{"compound": "Sc3Tc", "space_group": "P63/mmc", "method": "r2SCAN+rVV10", "density [g/cm³]": 4.89, "energy above competing phases [meV/atom]": 130, "cohesive energy [eV/atom]": 4.86, "states at Fermi level [per eV per atom]": 0.62}
{"compound": "Br₂PdTe", "space_group": "P1̄, No. 2", "method": "r2SCAN+rVV10", "hole density of states mass [m_e]": 1.6, "effective density of valence states at 300 K [per cm³]": 5.1e+19, "distance to the next valence band [eV]": 0.08}
{"compound": "Cu6SnWSe8", "space_group": "F-43m", "method": "r2SCAN", "electron Frohlich coupling": 0.116, "electron polaron binding [meV]": 2.5, "electron polaron mass [m_e]": 0.11, "hole Frohlich coupling": 0.325, "hole polaron binding [meV]": 7.1, "hole polaron mass [m_e]": 1.1}
{"compound": "Ni₂CoV₂O₈ (nickel cobalt vanadium oxide)", "space_group": "Cmce, No. 64", "method": "r2SCAN+U", "energy above hull [meV/atom]": 0.0, "density [g/cm³]": 4.80}
{"compound": "MnTi₂O₅ (manganese titanium oxide)", "space_group": "Pbam, No. 55", "method": "r2SCAN", "volume [Å³/atom]": 11}
{"compound": "Cd₃Se₅TeZn₃", "space_group": "P3m1, No. 156", "system": "under biaxial strain of +1.6% in the (0001) plane, other dimensions fixed", "method": "GLLB-SC", "mean electron mass [m_e]": 0.10}
{"compound": "sodium bifluoride (NaHF₂)", "space_group": "I4/mcm, No. 140", "system": "hole carriers", "method": "HSE06 + spin-orbit coupling", "Seebeck coefficient at 600 K (doping 1e+18 per cm³) [μV/K]": 915, "Seebeck coefficient at 600 K (doping 1e+19 per cm³) [μV/K]": 716, "Seebeck coefficient at 600 K (doping 1e+20 per cm³) [μV/K]": 518, "Seebeck coefficient at 600 K (doping 1e+21 per cm³) [μV/K]": 320}
{"compound": "thallium nickelate (TlNiO₃)", "space_group": "Pnma, No. 62", "method": "r2SCAN+U", "electrons per atom (filled shells, O 2p)": 4.9, "band centre from the Fermi level (filled shells, O 2p) [eV]": -3.03}